| Crystal | Symmetry | Case | Theory | Result | experiment |
|---|---|---|---|---|---|
| Y2Cu5Bi | Amm2 | - | PET-MAD, harmonic, on a structure that the potential relaxed and DFT didn't | ω_upper/ω_lower of the lowest phonon gap (MLIP, 1 if none) 1; zero-point energy from a machine-learned potential 25.7 meV/atom; MLIP vibrational entropy S_vib at 298 K 304.0 J/(mol K) | - |
| ScGa₃O₆ (scandium gallium oxide) | Pna2₁ | - | a learned potential, harmonic, on a structure that the potential relaxed and DFT didn't | ω_upper/ω_lower of the lowest phonon gap (MLIP, 1 if none) 1; zero-point energy from a machine-learned potential 73.5 meV/atom; MLIP vibrational entropy S_vib at 298 K 167 J/(mol K) | - |
| Sr7SiN6 | Pbcn | - | a learned potential, harmonic, on a structure that the potential relaxed and DFT didn't | ω_upper/ω_lower of the lowest phonon gap (MLIP, 1 if none) 1.11; zero-point energy from a machine-learned potential 51.1 meV/atom; MLIP vibrational entropy S_vib at 298 K 364 J/(mol K) | - |
| Zn₃O₂Se | P2₁ | - | PET-MAD, harmonic, on a structure that the potential relaxed and DFT didn't | ω_upper/ω_lower of the lowest phonon gap (MLIP, 1 if none) 1.22; zero-point energy from a machine-learned potential 48.5 meV/atom; MLIP vibrational entropy S_vib at 298 K 161.4 J/(mol K) | - |
| silicon dioxide (SiO2) | I4̄3m | - | a learned potential, harmonic, on a structure that the potential relaxed and DFT didn't | ω_upper/ω_lower of the lowest phonon gap (MLIP, 1 if none) 1.03; zero-point energy from a machine-learned potential 106.8 meV/atom; MLIP vibrational entropy S_vib at 298 K 42.6 J/(mol K) | SiO2 (alpha quartz, P3121): standard entropy = 41.84 J/(mol K) |
| Ba₂MnF₇ (barium manganese fluoride) | C2/c | - | PET-OMat, harmonic, on a structure that the potential relaxed and DFT didn't | ω_upper/ω_lower of the lowest phonon gap (MLIP, 1 if none) 1.17; zero-point energy from a machine-learned potential 40.2 meV/atom; MLIP vibrational entropy S_vib at 298 K 312 J/(mol K) | - |
| Ni₁₁BeGe₄ (nickel beryllium germanide) | I4₁/amd | element: Be | a learned potential, harmonic, on a structure that the potential relaxed and DFT didn't | ω_upper/ω_lower of the lowest phonon gap (MLIP, 1 if none) 1.08; zero-point energy from a machine-learned potential 38.0 meV/atom; MLIP vibrational entropy S_vib at 298 K 450 J/(mol K); centroid of the Be partial VDOS from a machine-learned force field (MLFF) 357 1/cm; single-axis rms vibrational amplitude of beryllium at 298 K with a machine learning interatomic potential 0.096 Å | - |
| RbKFe₂Si₂O₈ | P2₁ | - | a learned potential, harmonic, on a structure that the potential relaxed and DFT didn't | ω_upper/ω_lower of the lowest phonon gap (MLIP, 1 if none) 1.05; zero-point energy from a machine-learned potential 76.1 meV/atom; MLIP vibrational entropy S_vib at 298 K 295 J/(mol K) | - |
| Pd2AuGaO5 | P21/m | - | PET-MAD, harmonic, on a structure that the potential relaxed and DFT didn't | ω_upper/ω_lower of the lowest phonon gap (MLIP, 1 if none) 1.06; zero-point energy from a machine-learned potential 66.8 meV/atom; MLIP vibrational entropy S_vib at 298 K 181.8 J/(mol K) | - |
| ZnBe₂Si₃N₆ | Cm | - | a learned potential, harmonic, on a structure that the potential relaxed and DFT didn't | ω_upper/ω_lower of the lowest phonon gap (MLIP, 1 if none) 1.06; zero-point energy from a machine-learned potential 108.9 meV/atom; MLIP vibrational entropy S_vib at 298 K 112 J/(mol K) | - |
| ZnBeO₂ (zinc beryllium oxide) | Pna2₁ | - | a learned potential, harmonic, on a structure that the potential relaxed and DFT didn't | ω_upper/ω_lower of the lowest phonon gap (MLIP, 1 if none) 1.42; zero-point energy from a machine-learned potential 88.3 meV/atom; MLIP vibrational entropy S_vib at 298 K 54.4 J/(mol K) | - |
| TiMo4Ga2 | Pmm2 | - | PET-MAD, harmonic, on a structure that the potential relaxed and DFT didn't | ω_upper/ω_lower of the lowest phonon gap (MLIP, 1 if none) 1; zero-point energy from a machine-learned potential 34.5 meV/atom; MLIP vibrational entropy S_vib at 298 K 207.9 J/(mol K) | - |
| Ti₃GeN₂ | P6₃/mmc | element: Ge, at: M | a learned potential, harmonic, on a structure that the potential relaxed and DFT didn't | ω_upper/ω_lower of the lowest phonon gap (MLIP, 1 if none) 1.55; zero-point energy from a machine-learned potential 64.0 meV/atom; MLIP vibrational entropy S_vib at 298 K 112.2 J/(mol K); frequency of the lowest phonon branch at M with a machine-learned interatomic potential (negative values denote imaginary frequencies) 109 1/cm; centroid of the Ge partial VDOS from a machine-learned force field (MLFF) 164 1/cm; single-axis rms vibrational amplitude of germanium at 298 K with a machine learning interatomic potential 0.075 Å | - |
| Y2Cu2MgS5 | C2/m | - | PET-MAD, harmonic, on a structure that the potential relaxed and DFT didn't | ω_upper/ω_lower of the lowest phonon gap (MLIP, 1 if none) 1; zero-point energy from a machine-learned potential 35.0 meV/atom; MLIP vibrational entropy S_vib at 298 K 319 J/(mol K) | - |
| ZrMoO₅ (zirconium molybdenum oxide) | P1̄ | - | PET-MAD, harmonic, on a structure that the potential relaxed and DFT didn't | ω_upper/ω_lower of the lowest phonon gap (MLIP, 1 if none) 1; zero-point energy from a machine-learned potential 70.4 meV/atom; MLIP vibrational entropy S_vib at 298 K 132.3 J/(mol K) | - |
| Na₂Lu₄Si₈PN₁₇ | Cm | - | a learned potential, harmonic, on a structure that the potential relaxed and DFT didn't | ω_upper/ω_lower of the lowest phonon gap (MLIP, 1 if none) 1.01; zero-point energy from a machine-learned potential 95.2 meV/atom; MLIP vibrational entropy S_vib at 298 K 464 J/(mol K) | - |
| PdNbO₄ (palladium niobium oxide) | P2₁/c | - | PET-OMat, harmonic, on a structure that the potential relaxed and DFT didn't | ω_upper/ω_lower of the lowest phonon gap (MLIP, 1 if none) 1; zero-point energy from a machine-learned potential 65.6 meV/atom; MLIP vibrational entropy S_vib at 298 K 115.2 J/(mol K) | - |
| Ta₄NiSi (tantalum nickel silicide) | I422 | - | a learned potential, harmonic, on a structure that the potential relaxed and DFT didn't | ω_upper/ω_lower of the lowest phonon gap (MLIP, 1 if none) 1.26; zero-point energy from a machine-learned potential 35.0 meV/atom; MLIP vibrational entropy S_vib at 298 K 190.8 J/(mol K) | - |
| Pb3ZrO5 | P21/c | - | PET-MAD, harmonic, on a structure that the potential relaxed and DFT didn't | ω_upper/ω_lower of the lowest phonon gap (MLIP, 1 if none) 1; zero-point energy from a machine-learned potential 50.9 meV/atom; MLIP vibrational entropy S_vib at 298 K 244.8 J/(mol K) | - |
| ZnAlSbTe | Pmn21 | - | a learned potential, harmonic, on a structure that the potential relaxed and DFT didn't | ω_upper/ω_lower of the lowest phonon gap (MLIP, 1 if none) 1.08; zero-point energy from a machine-learned potential 31.0 meV/atom; MLIP vibrational entropy S_vib at 298 K 145.2 J/(mol K) | - |
| Lu₃AlO₆ (lutetium aluminum oxide) | R3̄ | - | a learned potential, harmonic, on a structure that the potential relaxed and DFT didn't | ω_upper/ω_lower of the lowest phonon gap (MLIP, 1 if none) 1.27; zero-point energy from a machine-learned potential 66.7 meV/atom; MLIP vibrational entropy S_vib at 298 K 189 J/(mol K) | - |
| PdHf2O5 | C2 | - | PET-MAD, harmonic, on a structure that the potential relaxed and DFT didn't | ω_upper/ω_lower of the lowest phonon gap (MLIP, 1 if none) 1; zero-point energy from a machine-learned potential 66.2 meV/atom; MLIP vibrational entropy S_vib at 298 K 157.6 J/(mol K) | - |
| Nb₅TcNi₂B₆ (niobium technetium nickel boride) | Amm2 | element: Tc | a learned potential, harmonic, on a structure that the potential relaxed and DFT didn't | ω_upper/ω_lower of the lowest phonon gap (MLIP, 1 if none) 1.4; zero-point energy from a machine-learned potential 67.0 meV/atom; MLIP vibrational entropy S_vib at 298 K 246 J/(mol K); centroid of the Tc partial VDOS from a machine-learned force field (MLFF) 181 1/cm; single-axis rms vibrational amplitude of technetium at 298 K with a machine learning interatomic potential 0.059 Å | - |
| Gd₂Zn₂O₅ (gadolinium zinc oxide) | Pm | - | PET-OMat, harmonic, on a structure that the potential relaxed and DFT didn't | ω_upper/ω_lower of the lowest phonon gap (MLIP, 1 if none) 1; zero-point energy from a machine-learned potential 51.8 meV/atom; MLIP vibrational entropy S_vib at 298 K 222.3 J/(mol K) | - |